Task: estimate the r2SCAN+U+rVV10 result for WOCl₃ [P4₂/mnm, no. 136].
Answer: valence-band separation Ev1 − Ev2 within the VBM spin channel 0.03 eV

Q: What does r²SCAN give for PbTc(PO₄)₂ [C2/m, no. 12]?
A: The valence-band separation Ev1 − Ev2 within the VBM spin channel is 0.18 eV.

Task: estimate the r2SCAN+U+rVV10 result for PbMnIn2I6 [R3].
Answer: valence-band separation Ev1 − Ev2 within the VBM spin channel 0.01 eV

Task: estimate the r²SCAN result for Li₂CuF₆ [Pnnm, no. 58].
Answer: valence-band separation Ev1 − Ev2 within the VBM spin channel 0.00 eV

Q: What does r2SCAN+U give for Cs₂Mn(AsO₄)(CO₃) [P2₁/m, no. 11]?
A: The valence-band separation Ev1 − Ev2 within the VBM spin channel is 0.00 eV.

Task: estimate the r2SCAN+U result for Rb₂LiCeI₆ [Fm-3m, no. 225].
Answer: valence-band separation Ev1 − Ev2 within the VBM spin channel 0.44 eV and ΔE to VB top of opposite spin 0.45 eV

Q: What does r2SCAN+U give for ZnNiGeO₄ [P4₁22, no. 91]?
A: The valence-band separation Ev1 − Ev2 within the VBM spin channel is 0.00 eV.

Task: estimate the r2SCAN+U result for FeAu₃O₆ [C2/m, no. 12].
Answer: valence-band separation Ev1 − Ev2 within the VBM spin channel 0.10 eV

Q: What does r2SCAN+U+rVV10 give for MoSeCl₃ [C2/c, no. 15]?
A: The valence-band separation Ev1 − Ev2 within the VBM spin channel is 0.00 eV.

Task: estimate the r2SCAN+U result for Mn₂ThO₆ [C2/m, no. 12].
Answer: valence-band separation Ev1 − Ev2 within the VBM spin channel 0.02 eV

Task: estimate the r²SCAN result for Na₆GaF₁₂ [R-3, no. 148].
Answer: valence-band separation Ev1 − Ev2 within the VBM spin channel 0.00 eV and ΔE to VB top of opposite spin 0.02 eV

Task: estimate the r2SCAN+U result for BaCuCrF7 [C2].
Answer: valence-band separation Ev1 − Ev2 within the VBM spin channel 0.00 eV

Q: What does r2SCAN+rVV10 give for Ca₂EuSbBr₃ [P4/mmm, no. 123]?
A: The valence-band separation Ev1 − Ev2 within the VBM spin channel is 0.00 eV.